DFT results

| Crystal | Symmetry | Functional | Remark | Result |
|---|---|---|---|---|
| NaAlSe2 | I4/mcm | r²SCAN | - | magnetic moment 0.00 μB per formula unit |
| Ba₃LaRu₂Ta₂O₁₂ | P4̄m2 | r²SCAN | - | net moment per formula unit 1.0 μB |
| MnAl₂O₅ | Cmcm | HSE | - | magnetic moment 0.00 μB/formula unit |
| HfZrRuCo | F4̄3m | HSE | another spin order may be lower | total spin moment 1.1 μB/formula unit |
| MgCr₂ZrTe₅ | Pmn2₁ | r2SCAN+rVV10 | the magnetic order is undecided | magnetic moment per formula unit 7.16 μB |
| Gd3ZrO | P-4m2 | HSE | - | total magnetic moment 0.00 μB/formula unit |
| Sr₅V₂InO₁₀ | I4/mmm | PBE+U | another spin order may be lower | magnetic moment per formula unit 2.97 μB |
| Cs2TlGdO4 | R-3m | r²SCAN | - | total magnetic moment 0.00 μB/formula unit |